Formula  Space group  Functional  Imaginary dielectric function ε2 (interband only) at 3 eV  Imaginary dielectric function ε2 (interband only) at 5 eV
AuSnP2  C2/m  r2SCAN meta-GGA  14  8.9